DFT results

1. C8H11ClCoN3O5P in C2/m: r2SCAN+rVV10 volume 10.4 Å^3/atom
2. ZnTeO3 in Pnma: DFT-HSE06 theoretical smallest valence-to-conduction band separation at the same k-point 4.63 eV, theoretical Eg^SOC 4.60 eV, theoretical minimum direct band gap with spin-orbit coupling 4.60 eV
3. CaRh3O4 in Pm-3n: DFT-r2SCAN stiffness matrix element C11 328 GPa, stiffness matrix element C12 156 GPa, stiffness matrix element C44 64.1 GPa
4. BaCuZnAl in R3m: DFT-r2SCAN (remark: metallic, and in good metals electrons carry most of the heat) electronic heat conductivity λe at 300 K by the Wiedemann–Franz–Lorenz law 24 W/m·K, bulk modulus divided by modulus of rigidity 2.21, longitudinal elastic wave velocity (vl) 3.94 km s⁻¹, S-wave velocity VS 2.09 km s⁻¹, average speed of sound 2.34 km s⁻¹, T_Debye 241 K, amorphous limit of the lattice thermal conductivity 0.54 W/m·K
5. rhombohedral Ca3SiO5 in R3m: DFT-r2SCAN largest linear electro-optic coefficient 0.88 pm/V, maximum electro-optic figure of merit n³r 4.77 pm/V, largest n³r divided by the dielectric constant along the field 0.37 pm/V
6. Y2RhPt3In2 in P3m1: DFT-r2SCAN 5s orbital population per In atom (occupied states) 1.2, EF-referenced center of mass of the occupied In 5s partial DOS -6.20 eV, 5p orbital population per In atom (occupied states) 2.0, EF-referenced center of mass of the occupied In 5p partial DOS -3.37 eV
7. MgAu2In in Pmmn: DFT-r2SCAN volume 18.6 Å^3/atom
8. HgCN2 in P21/c: HSE06+BSE binding energy E_bind of the lowest momentum-direct exciton 0.536 eV, RI at 589 nm (incl. excitons) 2.284
9. BiScIn2S6 in P21/m: r2SCAN shifted to the HSE06 gap+SOC refractive index at 589 nm at 39° to the c axis 2.94, RI at 589 nm (vibration direction 13° from a) 3.15, real part of the refractive index for E ∥ b at 589 nm 3.17
10. TiTaV2O6 in P1: r2SCAN+U 2p orbital population per O atom (occupied states) 5.0, oxygen 2p band centre (filled states only, valence band top at zero) -5.47 eV
11. SrCaNiWO6 in Pc: r2SCAN+U net magnetization 0.00 Bohr magnetons per atom
12. BaCdGaF7 in C2/c: DFT-r2SCAN average Bader volume per Ba atom 23.7 Å3, average Bader volume per Cd atom 13.7 Å3, average Bader volume per Ga atom 6.4 Å3, average Bader volume per F atom 13.6 Å3